Calculated properties

NbVCo2Sn2 [Pm] was studied in r2SCAN, where its minimum Co–Sn interatomic distance equals 2.47 angstrom, its minimum V–Co interatomic distance equals 2.48 angstrom and its minimum Nb–Co interatomic distance equals 2.54 angstrom.